First-principles data

Compound & Symmetry & System & Method & Remark & Result \\
\hline
Ti4VN4 & I4/m & - & r2SCAN & - & magnetization M 0.15 Bohr magnetons per atom \\
V$_{4}$Mo & R$\bar{3}$m & at 8 GPa & HSE06 & doubtful: the k-mesh, or the interpolation on it, may be too coarse & lowest zone-centre optic mode frequency (negative when imaginary) 208.6 cm^-1 \\
InSc2Ni & P4/mmm & - & MACE-MPA-0 (machine-learned potential) & - & V/N 19.2 Å³ per atom \\
InGaS$_{3}$ & P6$_{1}$ & under uniaxial strain of -3% in the [0001] direction & PET-OMat-S (machine-learned potential) & - & V/N 24.6 Å³ per atom \\
Rb$_{2}$NdPuTe$_{4}$ & P2/m & - & r2SCAN+rVV10 & - & net magnetic moment excluding 4f moments 0.00 μB per formula unit \\
Zn2Si2SbAs3 & C2 & (11-1) surface, ending in SiAs over ZnAs, from the bulk band edges & r2SCAN & - & VBM depth below vacuum 5.06 eV \\
PdPt$_{2}$Pb$_{2}$ & R$\bar{3}$m & - & PBEsol & - & lowest zone-centre optic mode frequency (negative when imaginary) 73.62 cm^-1 \\
BaZn3 & Pmmn & - & r2SCAN & - & per-atom electron population of the occupied Ba(5p) states 6.0; normalized first moment of the occupied Ba 5p projected density of states about E$_{F}$ -14.11 eV; per-atom electron population of the occupied Zn(3d) states 10; normalized first moment of the occupied Zn 3d projected density of states about E$_{F}$ -7.47 eV \\